formula & space group & functional & remark & result \\
\hline
PdMnAg2Cl6 & R3 & r²SCAN+U shifted to the HSE06 gap & - & computed absorption threshold measured from the band-gap energy 0.19 eV; direct absorption edge (α = 10 μm⁻¹) 2.48 eV; α_direct at λ = 589 nm 0.00 per μm; theoretical maximum power conversion efficiency of a 0.5 μm thick solar cell from direct absorption 14.0 % \\
Cs4NdPm3Se8 & R-3m & r²SCAN+rVV10 shifted to the HSE06 gap & 4f levels left out & computed absorption threshold measured from the band-gap energy 0.53 eV; direct absorption edge (α = 10 μm⁻¹) 3.20 eV; α_direct at λ = 589 nm 0.00 per μm; theoretical maximum power conversion efficiency of a 0.5 μm thick solar cell from direct absorption 3.0 % \\
InMnYTe3 & Cmcm & r²SCAN+rVV10 shifted to the HSE06 gap & - & computed absorption threshold measured from the band-gap energy 0.23 eV; direct absorption edge (α = 10 μm⁻¹) 2.25 eV; α_direct at λ = 589 nm 4.7 per μm; theoretical maximum power conversion efficiency of a 0.5 μm thick solar cell from direct absorption 24.0 % \\
In4MnCdS8 & P-4 & r²SCAN+rVV10 shifted to the HSE06 gap & - & computed absorption threshold measured from the band-gap energy 0.04 eV; direct absorption edge (α = 10 μm⁻¹) 3.59 eV; α_direct at λ = 589 nm 0.00 per μm; theoretical maximum power conversion efficiency of a 0.5 μm thick solar cell from direct absorption 9.9 % \\
AuLaCaTe3 & P21/m & r²SCAN+rVV10 shifted to the HSE06 gap & - & computed absorption threshold measured from the band-gap energy 0.72 eV; direct absorption edge (α = 10 μm⁻¹) 2.33 eV; α_direct at λ = 589 nm 5.7 per μm; theoretical maximum power conversion efficiency of a 0.5 μm thick solar cell from direct absorption 18.5 % \\
PtGe2Te2S2 & C2/m & r²SCAN+rVV10 shifted to the HSE06 gap & - & computed absorption threshold measured from the band-gap energy 0.67 eV; direct absorption edge (α = 10 μm⁻¹) 1.44 eV; α_direct at λ = 589 nm 43 per μm; theoretical maximum power conversion efficiency of a 0.5 μm thick solar cell from direct absorption 9.2 % \\
IrSbXeF12 & Cc & r²SCAN+rVV10 shifted to the HSE06 gap & - & computed absorption threshold measured from the band-gap energy 0.87 eV; direct absorption edge (α = 10 μm⁻¹) 3.85 eV; α_direct at λ = 589 nm 0.00 per μm; theoretical maximum power conversion efficiency of a 0.5 μm thick solar cell from direct absorption 2.0 % \\
PuPaCsO6 & Imma & r²SCAN shifted to the HSE06 gap & - & computed absorption threshold measured from the band-gap energy 0.21 eV; direct absorption edge (α = 10 μm⁻¹) 3.23 eV; α_direct at λ = 589 nm 0.00 per μm; theoretical maximum power conversion efficiency of a 0.5 μm thick solar cell from direct absorption 10.8 % \\
Co2KRbBr8 & P1 & r²SCAN+U+rVV10 shifted to the HSE06 gap & - & computed absorption threshold measured from the band-gap energy 0.03 eV; direct absorption edge (α = 10 μm⁻¹) 2.37 eV; α_direct at λ = 589 nm 0.00 per μm; theoretical maximum power conversion efficiency of a 0.5 μm thick solar cell from direct absorption 19.0 % \\
stannous oxide & I4/m & r²SCAN+rVV10 shifted to the HSE06 gap & - & computed absorption threshold measured from the band-gap energy 0.24 eV; direct absorption edge (α = 10 μm⁻¹) 2.97 eV; α_direct at λ = 589 nm 4.8 per μm; theoretical maximum power conversion efficiency of a 0.5 μm thick solar cell from direct absorption 21.6 % \\
Sr2CrO4Cl & Pbcm & r²SCAN+U shifted to the HSE06 gap & - & computed absorption threshold measured from the band-gap energy 0.17 eV; direct absorption edge (α = 10 μm⁻¹) 4.73 eV; α_direct at λ = 589 nm 0.00 per μm; theoretical maximum power conversion efficiency of a 0.5 μm thick solar cell from direct absorption 5.7 % \\
RbSbS2 & P-1 & r²SCAN+rVV10 shifted to the HSE06 gap & - & computed absorption threshold measured from the band-gap energy 0.09 eV; direct absorption edge (α = 10 μm⁻¹) 3.02 eV; α_direct at λ = 589 nm 0.00 per μm; theoretical maximum power conversion efficiency of a 0.5 μm thick solar cell from direct absorption 7.4 % \\
BiCa2Cs2As & P4mm & r²SCAN+rVV10 shifted to the HSE06 gap & - & computed absorption threshold measured from the band-gap energy 0.16 eV; direct absorption edge (α = 10 μm⁻¹) 2.45 eV; α_direct at λ = 589 nm 2.2 per μm; theoretical maximum power conversion efficiency of a 0.5 μm thick solar cell from direct absorption 21.5 % \\
NpTh3N6 & R-3 & r²SCAN shifted to the HSE06 gap & - & computed absorption threshold measured from the band-gap energy 0.23 eV; direct absorption edge (α = 10 μm⁻¹) 3.05 eV; α_direct at λ = 589 nm 0.00 per μm; theoretical maximum power conversion efficiency of a 0.5 μm thick solar cell from direct absorption 6.8 % \\
TaScSr2S6 & P21/c & r²SCAN shifted to the HSE06 gap & - & computed absorption threshold measured from the band-gap energy 0.05 eV; direct absorption edge (α = 10 μm⁻¹) 2.04 eV; α_direct at λ = 589 nm 16 per μm; theoretical maximum power conversion efficiency of a 0.5 μm thick solar cell from direct absorption 26.5 % \\
TlBrCl4 & C2/c & r²SCAN+rVV10 shifted to the HSE06 gap & - & computed absorption threshold measured from the band-gap energy 0.29 eV; direct absorption edge (α = 10 μm⁻¹) 3.20 eV; α_direct at λ = 589 nm 0.00 per μm; theoretical maximum power conversion efficiency of a 0.5 μm thick solar cell from direct absorption 4.8 % \\
BaP & P-62m & r²SCAN+rVV10 shifted to the HSE06 gap & - & computed absorption threshold measured from the band-gap energy 0.41 eV; direct absorption edge (α = 10 μm⁻¹) 1.85 eV; α_direct at λ = 589 nm 21 per μm; theoretical maximum power conversion efficiency of a 0.5 μm thick solar cell from direct absorption 22.1 % \\
K3MoN3 & Cmcm & r²SCAN shifted to the HSE06 gap & - & computed absorption threshold measured from the band-gap energy 0.02 eV; direct absorption edge (α = 10 μm⁻¹) 2.33 eV; α_direct at λ = 589 nm 0.00 per μm; theoretical maximum power conversion efficiency of a 0.5 μm thick solar cell from direct absorption 18.2 % \\
CsHgF4 & C2/c & r²SCAN shifted to the HSE06 gap & - & computed absorption threshold measured from the band-gap energy 0.03 eV; direct absorption edge (α = 10 μm⁻¹) 2.31 eV; α_direct at λ = 589 nm 0.00 per μm; theoretical maximum power conversion efficiency of a 0.5 μm thick solar cell from direct absorption 9.5 % \\
ScCuSe2 & P21/c & r²SCAN shifted to the HSE06 gap & - & computed absorption threshold measured from the band-gap energy 0.59 eV; direct absorption edge (α = 10 μm⁻¹) 2.28 eV; α_direct at λ = 589 nm 0.69 per μm; theoretical maximum power conversion efficiency of a 0.5 μm thick solar cell from direct absorption 16.8 % \\
CrON & C2/m & r²SCAN shifted to the HSE06 gap & - & computed absorption threshold measured from the band-gap energy 0.01 eV; theoretical maximum power conversion efficiency of a 0.5 μm thick solar cell from direct absorption 33.0 % \\
RbSnS2O8 & P-3 & r²SCAN shifted to the HSE06 gap & - & computed absorption threshold measured from the band-gap energy 3.07 eV; direct absorption edge (α = 10 μm⁻¹) 4.44 eV; α_direct at λ = 589 nm 0.00 per μm; theoretical maximum power conversion efficiency of a 0.5 μm thick solar cell from direct absorption 0.0 % \\
AgBaTeCl & P4/nmm & r²SCAN+rVV10 shifted to the HSE06 gap & - & computed absorption threshold measured from the band-gap energy 0.61 eV; direct absorption edge (α = 10 μm⁻¹) 3.16 eV; α_direct at λ = 589 nm 0.00 per μm; theoretical maximum power conversion efficiency of a 0.5 μm thick solar cell from direct absorption 8.0 % \\
VMnTlCl6 & C2 & r²SCAN+U+rVV10 shifted to the HSE06 gap & - & computed absorption threshold measured from the band-gap energy 0.08 eV; direct absorption edge (α = 10 μm⁻¹) 4.60 eV; α_direct at λ = 589 nm 0.00 per μm; theoretical maximum power conversion efficiency of a 0.5 μm thick solar cell from direct absorption 13.9 % \\
Fr2HgPdCl6 & I4/mmm & r²SCAN+rVV10 shifted to the HSE06 gap & - & computed absorption threshold measured from the band-gap energy 0.22 eV; direct absorption edge (α = 10 μm⁻¹) 2.55 eV; α_direct at λ = 589 nm 0.00 per μm; theoretical maximum power conversion efficiency of a 0.5 μm thick solar cell from direct absorption 10.7 % \\
C11H9F2N5OS & P-1 & r²SCAN+rVV10 shifted to the HSE06 gap & - & computed absorption threshold measured from the band-gap energy 0.02 eV; direct absorption edge (α = 10 μm⁻¹) 2.65 eV; α_direct at λ = 589 nm 0.00 per μm; theoretical maximum power conversion efficiency of a 0.5 μm thick solar cell from direct absorption 10.1 % \\
BaVS3 & Pnma & r²SCAN shifted to the HSE06 gap & - & computed absorption threshold measured from the band-gap energy 0.01 eV; direct absorption edge (α = 10 μm⁻¹) 2.15 eV; α_direct at λ = 589 nm 5.8 per μm; theoretical maximum power conversion efficiency of a 0.5 μm thick solar cell from direct absorption 21.7 % \\
Eu2H3Br & P-3m1 & r²SCAN shifted to the HSE06 gap & - & computed absorption threshold measured from the band-gap energy 0.31 eV; direct absorption edge (α = 10 μm⁻¹) 2.23 eV; α_direct at λ = 589 nm 7.8 per μm; theoretical maximum power conversion efficiency of a 0.5 μm thick solar cell from direct absorption 22.2 % \\
potassium hexachlororuthenate(IV) & C2/m & r²SCAN+rVV10 shifted to the HSE06 gap & - & computed absorption threshold measured from the band-gap energy 1.16 eV; direct absorption edge (α = 10 μm⁻¹) 3.07 eV; α_direct at λ = 589 nm 0.54 per μm; theoretical maximum power conversion efficiency of a 0.5 μm thick solar cell from direct absorption 8.6 % \\
Ru2PdCsO8 & C2/m & r²SCAN shifted to the HSE06 gap & - & computed absorption threshold measured from the band-gap energy 0.05 eV; direct absorption edge (α = 10 μm⁻¹) 1.17 eV; α_direct at λ = 589 nm 47 per μm; theoretical maximum power conversion efficiency of a 0.5 μm thick solar cell from direct absorption 31.6 % \\
Bi3YS6 & P21/m & r²SCAN shifted to the HSE06 gap with spin–orbit coupling & - & computed absorption threshold measured from the band-gap energy 0.27 eV; direct absorption edge (α = 10 μm⁻¹) 2.08 eV; α_direct at λ = 589 nm 11 per μm; theoretical maximum power conversion efficiency of a 0.5 μm thick solar cell from direct absorption 25.0 % \\
PuNa2SbTe4 & P2/m & r²SCAN+rVV10 shifted to the HSE06 gap & - & computed absorption threshold measured from the band-gap energy 0.72 eV; direct absorption edge (α = 10 μm⁻¹) 2.50 eV; α_direct at λ = 589 nm 5.5 per μm; theoretical maximum power conversion efficiency of a 0.5 μm thick solar cell from direct absorption 14.5 % \\